We ran a thermal average over PBEsol's bands (fitted to HSE06's) on AsPSnZn (#24) and found that its electron conductivity effective mass (HSE06) is 0.084 m0.
We ran a thermal average over PBEsol's bands (fitted to HSE06's) on Al2GeN4Zn (#31) (carriers: both) and found that its electron conductivity effective mass (HSE06) is 0.281 m0 and its m*h,cond (HSE06 bands) is 1.650 m0.